First-principles data

tetragonal Mg2LiNi (space group P4/mmm, No. 123), lattice parameters set to Mg2PdNi values
functional: PBEsol+DMFT
electronic specific heat coefficient: 4.660 mJ/(mol K²)

orthorhombic WMo2 (space group Fmmm, No. 69)
functional: PBEsol+DMFT
electronic specific heat coefficient: 4.371 mJ/(mol K²)

trigonal RuPt2 (space group P-3m1, No. 164)
functional: PBEsol+DMFT
electronic specific heat coefficient: 11.004 mJ/(mol K²)

monoclinic Zr4FePdP2 (space group Pm, No. 6)
functional: PBEsol+DMFT
electronic specific heat coefficient: 17.960 mJ/(mol K²)

orthorhombic WCrNi (space group Imma, No. 74), (010) biaxial strain, ε = -2%
functional: PBEsol+DMFT
electronic specific heat coefficient: 9.018 mJ/(mol K²)

cubic MgCuNiAl (space group F-43m, No. 216), lattice parameters set to MgPtNiAl values
functional: PBEsol+DMFT
electronic specific heat coefficient: 3.828 mJ/(mol K²)

tetragonal HfCo4As2(100) surface (space group P4_2/mnm, No. 136), 7.0-Å-thick slab
functional: PBEsol+DMFT
electronic specific heat coefficient: 64.393 mJ/(mol K²)

tetragonal CoFe
functional: PBEsol+DMFT
electronic specific heat coefficient: 32.32 mJ/(mol K²)